Computed values

Calculations on Mg3Se2S [No. 9] with r2SCAN yield a bulk modulus of 53 GPa.

Calculations on Zr5GaSb3 [P63/mcm] with r2SCAN yield a field gradient Vzz (Ga) of 4.55 ×10²¹ V/m², a field gradient's asymmetry (Ga) of 0.00, a quadrupole coupling size (Ga) of 18.8 MHz, a highest NQR line (Ga) of 9.40 MHz, a field gradient Vzz (Sb) of -6.36 ×10²¹ V/m² and a field gradient's asymmetry (Sb) of 0.79.